Computed values

Ba$_{3}$Pd (Imm2, No. 44) / r2SCAN+rVV10 / E$_{coh}$ per atom: 3.02 eV atom⁻¹ / mass density: 4.53 g/cm^3
SrVO$_{3}$/ZnO(0001) / r2SCAN / interfacial energy γ: 0.67 J/m2
MnFe$_{5}$Al$_{6}$ (Cmmm, No. 65) / r2SCAN / total magnetic moment per atom: 0.04 μ_B/atom
BaPdCr$_{2}$O$_{8}$ (P$\bar{3}$, No. 147) / r2SCAN / ⟨μ$_{spin}$(Pd)⟩ including induced moments: 2 Bohr magnetons
Ge$_{3}$F$_{8}$ (P2$_{1}$/c, No. 14), (10$\bar{2}$) surface plane, terminated by GeF over F, from the bulk band edges / r2SCAN+rVV10 / E$_{vac}$ − E$_{VBM}$: 7.65 eV
MgHg$_{2}$Cd$_{2}$Te$_{5}$ (I$\bar{4}$m2, No. 119), temperature: 300 K / r2SCAN+rVV10 / κ$_{L}$ ∥ a (within one 100 nm grain): 0.68 W m-1 K-1 / lattice thermal conductivity along the b axis within a single 100 nm grain: 0.68 W m-1 K-1 / c-axis lattice thermal conductivity of a single 100 nm grain: 0.32 W m-1 K-1
K$_{2}$NaIrH$_{6}$ (Fm$\bar{3}$m, No. 225), ε$_{biax}$ = +0.8% in the (110) plane / PBEsol / static dielectric constant κ: 9.1
Sc6AgC3 (P21/m) / r2SCAN / nearest-neighbour Sc–C distance: 2.24 Å / nearest-neighbour Sc–Ag distance: 2.69 Å
FeCo6Zn (P-6m2) / r2SCAN / volume-specific absorption cross-section σ$_{abs}$/V of a small sphere in H₂O (400–700 nm): 12 μm²/μm³ / volume-specific absorption cross-section σ$_{abs}$/V of a small sphere in H₂O (700–1350 nm): 4.2 μm²/μm³
amorphous Si$_{0.39}$Ca$_{0.27}$B$_{0.21}$Al$_{0.13}$O$_{0.88}$N$_{0.453}$ / r2SCAN+rVV10 (remark: a learned potential made the glass) / bond length (mean): 1.945 Å / energy of formation ΔE$_{f}$: -2.381 eV atom⁻¹
RbTlAu$_{2}$S$_{2}$ (Amm2, No. 38) / r2SCAN+rVV10 / barycentre of the filled part of the Au 5d band referenced to the valence band edge E$_{v}$: -3.58 eV / S 3p electron count per atom (filled states): 4.8 / barycentre of the filled part of the S 3p band referenced to the valence band edge E$_{v}$: -2.70 eV
KNpB$_{12}$ (Fm$\bar{3}$m, No. 225) / r2SCAN / solar absorptance of an opaque sample: 69 % / luminous transmittance of a 10 nm thick film: 53 % / average interband ε₂ between 800 and 2500 nm: 3.6
indium gallium zinc oxide (ZnInGaO$_{4}$) (R3m, No. 160), Mn-for-Zn substitution (MnZn), growth conditions most conducive to defect formation / r2SCAN with HSE06 band edges / E$_{form}$ at the VBM (q = +3): -4.65 eV / E$_{form}$ at the VBM (q = +2): -3.79 eV / E$_{form}$ at the VBM (q = +1): -2.55 eV
ZrPd$_{2}$Zn$_{3}$ (P4mm, No. 99) / r2SCAN / calculated band gap E$_{g}$: 0.00 eV
silver aluminum selenide (AgAlSe$_{2}$) (P4$_{2}$/m, No. 84), positive charge carriers (holes) / r2SCAN+SOC / absolute Seebeck coefficient S(T = 900 K) at doping level N = 1e+18 cm⁻³: 681 μV/K / absolute Seebeck coefficient S(T = 900 K) at doping level N = 1e+19 cm⁻³: 483 μV/K / absolute Seebeck coefficient S(T = 900 K) at doping level N = 1e+20 cm⁻³: 289 μV/K / absolute Seebeck coefficient S(T = 900 K) at doping level N = 1e+21 cm⁻³: 124 μV/K
La$_{2}$Hf$_{2}$O$_{5}$S$_{2}$ (I4/mmm, No. 139) / r2SCAN+SOC / E$_{g}$ (r2SCAN+SOC): 2.60 eV